Calculated properties

Sr2CaSb2 (No. 164) by r²SCAN+rVV10 → mean electron effective mass 0.43 m_e
K4VBr6 (R-3c) by r²SCAN+U+rVV10 → mean electron effective mass 9.10 m_e
SrSiO3 (No. 221) by DFT (r2SCAN) → mean electron effective mass 0.34 m_e
FrCdCl3 (No. 194) by r²SCAN-L → mean electron effective mass 0.42 m_e
MgAg2SiTe4 (I-42m), -1.5% uniaxial strain along [110], other dimensions held by DFT (r2SCAN) → mean electron effective mass 0.15 m_e
NaH3Se2O6 (No. 14) by DFT (r2SCAN) → mean electron effective mass 2.40 m_e
NaLi2LaSb2 (No. 164) by DFT-PBEsol (remark: doubtful: the gap is so narrow that the bands may be inverted) → mean electron effective mass 0.34 m_e
NaAg2AlF6 (No. 225), at 4.5 gigapascals by DFT-PBEsol → mean electron effective mass 0.45 m_e
CsZn5Cl11 (No. 12) by r²SCAN+rVV10 → mean electron effective mass 0.44 m_e
In2SbAsS6Se2 (P1) by vdW-DF-cx → mean electron effective mass 0.41 m_e
Eu6TeO12 (No. 148) by DFT (r2SCAN) → mean electron effective mass 9.60 m_e
Li4GeV2SiO10 (P-4m2) by r²SCAN+U → mean electron effective mass 5.40 m_e
Na3Ag3ZnF8 (R-3m) by DFT (r2SCAN) → mean electron effective mass 0.60 m_e
Cs2Ag2TiSe4 (C222) by r²SCAN+rVV10 → mean electron effective mass 0.80 m_e
ScVIr2Sb2 (No. 31) by DFT (r2SCAN) → mean electron effective mass 1.20 m_e
ordered Cs0.5Rb0.5YSe2 (No. 187) by r²SCAN+rVV10 → mean electron effective mass 0.53 m_e
AgMnF4 (No. 109) by r²SCAN+U → mean electron effective mass 3.30 m_e
C6H10Cl4CuN8 (P21/c) by r²SCAN+rVV10 → mean electron effective mass 8.60 m_e
cubic BaSnO3 (No. 221) by WC → mean electron effective mass 0.14 m_e; vs experiment: BaSnO3 (cubic perovskite, Pm-3m): electron mass = 0.36 m_e (film, 7.6e+20 carriers per cm³, degenerate n-type)
C3H5AgOS2 (No. 14) by r²SCAN+rVV10 → mean electron effective mass 2.30 m_e
Rb2CdSnBr6 (No. 148) by r²SCAN+rVV10 → mean electron effective mass 0.35 m_e
PbSbO(PO4) (No. 2) by DFT (r2SCAN) → mean electron effective mass 0.74 m_e
SrZnOTe (No. 186) by DFT (r2SCAN) → mean electron effective mass 0.22 m_e
La2HAsO (I-4m2) by DFT (r2SCAN) → mean electron effective mass 0.57 m_e